* tetragonal Co2PtTi (space group P4/mmm): HSE06 (remark: doubtful) net magnetic moment 1.88 μB per formula unit
* tetragonal As2ScTi3 (space group I4mm): r²SCAN total spin moment per formula unit 0.00 μB
* tetragonal HgMgS2 (space group P-4m2): r²SCAN+rVV10 net magnetic moment 0.00 μB/formula unit
* tetragonal As2GeMg (space group I-42d): r²SCAN net magnetic moment 0.00 μB/formula unit